First-principles data

Crystal  Symmetry  Method  Result
Hg2 S1 Se1 Te6 Zn6  Cm  PBEsol  unit cell volume 886.1 Å³; number of formula units Z 2
Ta$_5$Fe$_6$GeSb$_4$  I$\bar{4}$  r2SCAN  cell volume V (Z = 2) 519.7 Å³